hexagonal V4GaSiC2 (P-6m2) by r2SCAN meta-GGA → mean interband ε2 from 800 to 2500 nm 34
Nb2PbC (P63/mmc) by r2SCAN meta-GGA → volume 16.7 Å³/atom
monoclinic C6H4Cl3CsN2O3 (P2_1/m), (001) surface plane, outermost layer Cl (out of HCl), subsurface Cl, C, C, H (out of HCl) and N, from the bulk band edges by HSE06 hybrid DFT → surface electron affinity 2.05 eV
orthorhombic GdScS3 (Pnma), (121) surface plane, outermost layer S, subsurface 2 S, from the bulk band edges by HSE06 hybrid DFT → surface ionization energy 6.53 eV
monoclinic CuHg2F8 (C2/m) by r2SCAN meta-GGA → highest NQR line (Cu) 6.42 MHz
wurtzite gallium mononitride (P6_3mc), carbon–vacancy defect pair (C_Ga–V_Ga) by HSE06 hybrid DFT → transition level above valence band (+2/+1) 0.50 eV, transition level below conduction band (+2/+1) 2.70 eV, transition level above valence band (+1/0) 0.84 eV, transition level below conduction band (+1/0) 2.36 eV, transition level above valence band (0/-1) 1.56 eV, transition level below conduction band (0/-1) 1.64 eV
triclinic C16H28CuN4O14 (P-1) by r2SCAN+rVV10 → other spins edge below the valence band top 0.22 eV, other spins edge above the conduction band bottom 0.96 eV
monoclinic Mg6Se5S (C2/m), mobile electrons by r2SCAN + SOC → Seebeck coefficient at 600 K (doping 1e+18 per cm³) -533 μV/K, Seebeck coefficient at 600 K (doping 1e+19 per cm³) -336 μV/K, Seebeck coefficient at 600 K (doping 1e+20 per cm³) -154 μV/K, Seebeck coefficient at 600 K (doping 1e+21 per cm³) -43 μV/K
hexagonal Ti6Sb2P (P-62m) by r2SCAN meta-GGA → states at the Fermi level 0.90 per eV per atom
orthorhombic Ca3Al2N4 (P2_12_12_1) by r2SCAN meta-GGA → electron mass (along b) 0.38 m_e, electron mass (along c) 0.41 m_e, electron mass (along a) 0.42 m_e
monoclinic Tl2In4GeSe8 (P2_1) by r2SCAN meta-GGA → volume 29.9 Å³/atom
tetragonal Na6SnO5 (I4mm) by r2SCAN meta-GGA → energy above hull 10 meV/atom, cohesive energy 3.62 eV/atom, density 3.57 g/cm³, formation energy with spin-orbit coupling -1.629 eV/atom
trigonal LiSrCrF6 (P312) by r2SCAN+U → electron density of states mass 11 m_e, effective density of conduction states at 300 K 8.9e+20 per cm³, distance to the next conduction band of its spin 0.04 eV, distance to the conduction bottom of the other spin 0.86 eV, hole mass 33 m_e, hole density of states mass 20 m_e
monoclinic SnPt2O6 (C2/m), two-dimensional structure, 1 layer by HSE06+D3 → surface electron affinity 4.78 eV
rhombohedral Li2PbSnTe3 (R-3m) by r2SCAN+rVV10 → shear modulus 23 GPa, Young's modulus 58 GPa
Ge7S5SeTe (R3m) by HSE06 hybrid DFT → calculated band gap 0.49 eV
cubic BiMg2O4 (Fd-3m) by r2SCAN meta-GGA → states at the Fermi level 0.046 per eV per atom
breyite (CaSiO3) (P-1), at 600 K by r2SCAN meta-GGA → frequency below which heat is carried (50%) 70 cm-1, frequency below which heat is carried (90%) 263 cm-1
hexagonal NiSn (P6_3/mmc) by GGA-PBEsol → lowest optical phonon at the zone centre (negative if imaginary) 138.4 cm⁻¹, resistivity from phonons at 300 K (in the basal plane) 4.944 μΩ cm, resistivity from phonons at 300 K (along c) 11.56 μΩ cm, electron-phonon coupling constant λ 0.268, electrons' mean free path at 300 K 14.86 nm
tetragonal NbZn2Ga (P4/mmm) by r2SCAN meta-GGA → states at the Fermi level 0.20 per eV per atom
tetragonal MgInAlSe4 (I-4) by HSE06 hybrid DFT → calculated band gap 2.89 eV
Ba2Hf3Se8 (C2/m) by r2SCAN+rVV10 → energy above hull 75 meV/atom, cohesive energy 5.32 eV/atom, density 6.07 g/cm³, formation energy with spin-orbit coupling -1.774 eV/atom
NbVS6 (Pm), double counting: fixed, bands: pbesol, kelvin: 600 by PBEsol+DMFT at 600 K with a fixed double counting → magnetic ions' share of the states at the poorer edge of the gap by DMFT, taken as 0 if there is no gap or a wide band sets it 0.00 %
cubic magnesium orthogermanate (Fd-3m), mobile electrons by PBEsol on HSE06 bands → density of states mass of all valleys at 300 K 0.35 m_e, effective density of states at 300 K 0.51 ×10¹⁹ per cm³, modelled Seebeck coefficient at 1e18 per cm3 at 300 K -300 μV/K, modelled highest power factor at 300 K 6.0 μW/(cm K²), electronic permittivity 3.10, static permittivity 8.2
PdCoO2(01-12)/KBr(100) contact by r2SCAN+rVV10 with HSE06 band edges (remark: this method failed a lab check: a barrier's change between two metals on one substrate) → electron barrier 2.79 eV, hole barrier 2.73 eV
triclinic AgCN4H4 (P-1) by r2SCAN+rVV10 → elastic constant (C45) -0.1 GPa, elastic constant (C46) -0.2 GPa, elastic constant (C56) -3.4 GPa
Zn2(PO4)(OH) (P-1) by r2SCAN shifted to the HSE06 gap → refractive index at 589 nm (at 36° from c) 1.66, refractive index at 589 nm (at 52° from a) 1.69, refractive index at 589 nm (at 41° from b) 1.69
tetragonal SrYF5 (P4/mmm) by r2SCAN meta-GGA → distance to the next valence band 0.19 eV
rhombohedral Sc2TeS (R3m) by r2SCAN meta-GGA → states at Fermi level with spin-orbit coupling 0.12 per eV per atom
orthorhombic Y4CuTe (Pnma) by r2SCAN meta-GGA → magnetisation 0.13 T, spin polarisation at Fermi level 1 %
monoclinic K2Mn(SO4)F3 (P2_1/c) by r2SCAN+U shifted to the HSE06 gap → refractive index at 589 nm (at 28° from a) 1.51, refractive index at 589 nm (along b) 1.56, refractive index at 589 nm (at 31° from c) 1.59
rhombohedral Ag4Zn (R-3m) by r2SCAN meta-GGA → unscreened plasma energy of free electrons 8.66 eV, least unscreened plasma energy over polarisations 8.60 eV, lowest plasmon 7.44 eV, plasmonic quality −ε1/ε2 at 633 nm 3.5, sunlight absorbed by an opaque piece 12 %, daylight through a 10 nm film 41 %